Computed values

Within r2SCAN+rVV10, ZrGeTe3 [#62] is found to have an average Bader charge of Zr of 1.77 e, an average Bader charge of Ge of 0.43 e and an average Bader charge of Te of -0.73 e. C18H14CuN8 [P-1] was studied in r2SCAN+rVV10, where its average Bader charge of Cu equals 1.25 e, its average Bader charge of C equals 0.49 e, its average Bader charge of N equals -1.40 e and its average Bader charge of H equals 0.08 e. Within r²SCAN, spinel CuAl5S8 is found to have an average Bader charge of Cu of 0.55 e, an average Bader charge of Al of 2.36 e and an average Bader charge of S of -1.55 e. Within r2SCAN+rVV10, Rb2NaBiCl6 [#14] is found to have an average Bader charge of Rb of 0.88 e, an average Bader charge of Na of 0.88 e, an average Bader charge of Bi of 1.76 e and an average Bader charge of Cl of -0.73 e. Within r2SCAN+rVV10, CuAsTe2 [#62] is found to have an average Bader charge of Cu of 0.19 e, an average Bader charge of As of 0.13 e and an average Bader charge of Te of -0.16 e. elpasolite Cs2LiCeCl6 was studied in r2SCAN+U, where its average Bader charge of Cs equals 0.88 e, its average Bader charge of Li equals 0.92 e, its average Bader charge of Ce equals 2.07 e and its average Bader charge of Cl equals -0.79 e. Within r²SCAN, V4CoGaC2 [P-6m2] is found to have an average Bader charge of V of 1.21 e, an average Bader charge of Co of -0.71 e, an average Bader charge of Ga of -0.63 e and an average Bader charge of C of -1.76 e. Within r²SCAN, BaPdSn [#14] is found to have an average Bader charge of Ba of 1.25 e, an average Bader charge of Pd of -0.92 e and an average Bader charge of Sn of -0.33 e. Rh2CoSn [I4/mmm] was studied in r²SCAN, where its average Bader charge of Rh equals -0.62 e, its average Bader charge of Co equals 0.44 e and its average Bader charge of Sn equals 0.79 e. SnS2 [#122] was studied in r2SCAN+rVV10, where its average Bader charge of Sn equals 1.58 e and its average Bader charge of S equals -0.79 e. BaMg2P2 [#70] was studied in r2SCAN+rVV10, where its average Bader charge of Ba equals 1.38 e, its average Bader charge of Mg equals 1.60 e and its average Bader charge of P equals -2.29 e. Within r²SCAN, Sm2Co3Ge5 [#72] is found to have an average Bader charge of Sm of 1.55 e, an average Bader charge of Co of -0.37 e and an average Bader charge of Ge of -0.39 e. NbIrPd [#63] was studied in r²SCAN, where its average Bader charge of Nb equals 1.53 e, its average Bader charge of Ir equals -1.08 e and its average Bader charge of Pd equals -0.45 e. Within r2SCAN+rVV10, ZrTi3Se8 [R-3m] is found to have an average Bader charge of Zr of 1.99 e, an average Bader charge of Ti of 1.72 e and an average Bader charge of Se of -0.90 e. Within r²SCAN, RhPd3Sb2 [#72] is found to have an average Bader charge of Rh of -0.35 e, an average Bader charge of Pd of -0.24 e and an average Bader charge of Sb of 0.53 e. Zr3Ru2Zn [P4/mmm] was studied in r²SCAN, where its average Bader charge of Zr equals 1.44 e, its average Bader charge of Ru equals -1.63 e and its average Bader charge of Zn equals -1.06 e. FeV3(PO4)6 [#146] was studied in r2SCAN+U, where its average Bader charge of Fe equals 2.12 e, its average Bader charge of V equals 2.51 e, its average Bader charge of P equals 3.91 e and its average Bader charge of O equals -1.38 e. Within r²SCAN, IrCuIn4 [#123] is found to have an average Bader charge of Ir of -1.33 e, an average Bader charge of Cu of -0.52 e and an average Bader charge of In of 0.46 e. LaMg3Co [#11] was studied in r²SCAN, where its average Bader charge of La equals 0.86 e, its average Bader charge of Mg equals 0.68 e and its average Bader charge of Co equals -2.88 e. SmPt2Ge2 [#129] was studied in r²SCAN, where its average Bader charge of Sm equals 1.70 e, its average Bader charge of Pt equals -1.16 e and its average Bader charge of Ge equals 0.31 e. Within r²SCAN, RhIrGa2 [#123] is found to have an average Bader charge of Rh of -0.60 e, an average Bader charge of Ir of -0.96 e and an average Bader charge of Ga of 0.78 e. Within r2SCAN+rVV10, CdTe [#181] is found to have an average Bader charge of Cd of 0.62 e and an average Bader charge of Te of -0.62 e. Within r²SCAN, YMgSn2 [I-42m] is found to have an average Bader charge of Y of 1.54 e, an average Bader charge of Mg of 1.47 e and an average Bader charge of Sn of -1.51 e. Sc2Te3 [#167] was studied in r2SCAN+rVV10, where its average Bader charge of Sc equals 1.69 e and its average Bader charge of Te equals -1.13 e. CsBSe3 [#14] was studied in r2SCAN+rVV10, where its average Bader charge of Cs equals 0.81 e, its average Bader charge of B equals 0.84 e and its average Bader charge of Se equals -0.55 e. NiSb2F8 [#15] was studied in r2SCAN+U, where its average Bader charge of Ni equals 1.50 e, its average Bader charge of Sb equals 2.23 e and its average Bader charge of F equals -0.75 e. ordered GeI0.5Cl1.5 [#12] was studied in r2SCAN+rVV10, where its average Bader charge of Ge equals 1.06 e, its average Bader charge of I equals -0.34 e and its average Bader charge of Cl equals -0.59 e. Tl2InCl5 [#15] was studied in r2SCAN+rVV10, where its average Bader charge of Tl equals 0.77 e, its average Bader charge of In equals 1.75 e and its average Bader charge of Cl equals -0.66 e. Within r²SCAN, Ba2Co2As2N [#2] is found to have an average Bader charge of Ba of 1.31 e, an average Bader charge of Co of 0.40 e, an average Bader charge of As of -1.03 e and an average Bader charge of N of -1.36 e. Within r2SCAN+rVV10, Y3Ag4ScS8 [#166] is found to have an average Bader charge of Ag of 0.50 e, an average Bader charge of Y of 2.02 e, an average Bader charge of Sc of 1.89 e and an average Bader charge of S of -1.24 e. Yb2Au3In5 [#36] was studied in r²SCAN, where its average Bader charge of Yb equals 1.42 e, its average Bader charge of Au equals -1.32 e and its average Bader charge of In equals 0.22 e. La6CoRu2 [#14] was studied in r²SCAN, where its average Bader charge of La equals 0.87 e, its average Bader charge of Co equals -1.48 e and its average Bader charge of Ru equals -1.87 e.